First-principles data

Ca3Ag5 in #189 by r²SCAN => shortest Ag–Ag distance 2.85 Å, NN Ca–Ag separation 3.11 Å
La3Au4Ge2 in #12 by r²SCAN => average volume per atom 24.1 Å^3/atom
CoP metallic glass (atomic ratio Co:P = 77:23) by r²SCAN (remark: a learned potential made the glass) => harmonic heat capacity at 100 K 0.235 J/(g K), harmonic heat capacity at 150 K 0.326 J/(g K), harmonic heat capacity at 200 K 0.377 J/(g K), harmonic heat capacity at 250 K 0.407 J/(g K), harmonic heat capacity at 300 K 0.426 J/(g K), harmonic heat capacity at 400 K 0.446 J/(g K)
Ti4Sb3 in #220 by r²SCAN => average QTAIM charge of Ti 1.10 e, average QTAIM charge of Sb -1.46 e
W3IrPt2 in P4/mmm by r²SCAN => formation energy from the elements -0.21 eV/atom
MnCoFe2Ni2 in P2/m, on the lattice of MnCoPt2Ni2 by HSE => mean density of states in a window of roughly ±0.2 eV centred on E_F 0.172 states/eV per atom, spin polarization near E_F 35.40 %, largest local spin magnetic moment μ_spin 4.102 μB
CoSc7I12 in #148 by r²SCAN+rVV10 => hole effective mass in the ab plane 8.5 m_e, effective hole mass along the crystallographic c axis 3.4 m_e
RbScBr3 in #194 by r²SCAN+rVV10 => formation energy from the elements -1.88 eV/atom
Zr2VSi2Ge in #65 by r²SCAN => average volume per atom 16.6 Å^3/atom
AlAsP (12.5% P)/GeSn (6.25% Sn) heterojunction on a (110) Ge substrate by HSE06 + spin-orbit coupling => VBO (AlAs0.875P0.125 − Ge0.9375Sn0.0625) -1.46 eV, calculated band gap E_g of AlAs0.875P0.125 1.99 eV, calculated band gap E_g of Ge0.9375Sn0.0625 0.482 eV
Fm-3m PbS(110) on Fm-3m Rb2Se(110), fit 2 by r²SCAN+rVV10 with HSE06 band edges => VBO (PbS − Rb2Se) 0.905 eV, CBO (PbS − Rb2Se) -1.28 eV
Cs2AuCl in #63 by r²SCAN+rVV10 => average QTAIM charge of Cs 0.80 e, average QTAIM charge of Au -0.74 e, average QTAIM charge of Cl -0.85 e
Ti2VNi12Al in P-6m2 by r²SCAN => Re(ε) at 633 nm -2.3, imaginary part of the relative permittivity at 633 nm 41
CsFeOsO6 in #149 by HSE => calculated E_g (direct) 1.75 eV, calculated electronic band gap E_g with SOC included 1.65 eV
InGaZnO4 in #10, complex formed by a Si-for-Ga substitution and a N-for-O substitution, ordered alloy phase by HSE (remark: the host may rearrange around N_O(+2)) => pairing energy for N_O⁺² + Si_Ga⁺¹ → (N_O–Si_Ga)⁺³ (isolated defects minus complex) -0.35 eV
Lu3CuO6 in #2, +3% uniaxial deformation along [100] by MACE-MPA-0 (machine-learned potential) (remark: without LO-TO splitting) => top zone-centre optical mode 608 cm⁻¹
BaSrTiO4 in I4mm, holes by r²SCAN + spin-orbit coupling => (S²σ/τ)_max at T = 300 K 29 ×10¹⁰ W/(m K² s), (S²σ/τ)_max at T = 600 K 45 ×10¹⁰ W/(m K² s), (S²σ/τ)_max at T = 900 K 48 ×10¹⁰ W/(m K² s)
ericlaxmanite (Cu4O(AsO4)2) by r²SCAN => calculated band gap 1.24 eV
pyrochlore Bi2Sn2O7 in #227 by r²SCAN => density-of-states mass of conduction electrons 0.40 m_e, CB effective density of states at 300 K 6.4e+18 cm⁻³, energy of the next conduction band above the lowest one 0.76 eV, valence-band hole effective mass 5.2 m_e, hole DOS effective mass 18 m_e, effective DOS N_v (T = 300 K) 1.8e+21 cm⁻³
BaMg2As2 (0001) (P-3m1) on GaAs (110) (F-43m) by r²SCAN+rVV10 => interfacial work of separation 0.734 J/m^2, shortest distance across the interface 2.52 Å, interfacial dipole shift -1.25 eV
ScMg3In in #160 by r²SCAN => formation energy from the elements -0.14 eV/atom
Sc3Ge7 in #65 by isotropic Eliashberg theory in r²SCAN => T_c (iso. Eliashberg, r2SCAN, incl. any SOC correction) 1.4 K
Sr2Ga3Al4Ge in #115 by r²SCAN => 400–700 nm absorption cross section per volume of a sphere in water in the small-particle limit 10 μm²/μm³, 700–1350 nm absorption cross section per volume of a sphere in water in the small-particle limit 4.8 μm²/μm³
Ca3ZnAl in #63 by r²SCAN => imaginary part of the dielectric constant due to interband transitions at 3 eV 6.4, imaginary part of the dielectric constant due to interband transitions at 5 eV 3.2